DFT results

With r²SCAN+DMFT at 600 K with a fixed double counting, we obtain for Li₂Co₂Rh₂Ga₅ [R3̄m] a magnetic-ion PDOS normalized to the total DOS at the poorer DMFT gap edge (0 when the gap is absent or determined by a wide band) of 0.00 %. With r²SCAN+DMFT at 600 K with a fixed double counting, we obtain for Nb2Co [I4/mcm] a magnetic-ion PDOS normalized to the total DOS at the poorer DMFT gap edge (0 when the gap is absent or determined by a wide band) of 0.00 %.